Computed values

DFT-r2SCAN gives Ga4Au4Mg3 [#71] a computed SOC-corrected band gap of 0.00 eV.

DFT-r2SCAN predicts that WLaC2 [#62] has a computed SOC-corrected band gap of 0.00 eV.

DFT-r2SCAN predicts that SnHf2Sb3 [#115] has a computed SOC-corrected band gap of 0.00 eV.

DFT-HSE06 predicts that half-Heusler BiAuCa has a computed SOC-corrected band gap of 0.00 eV.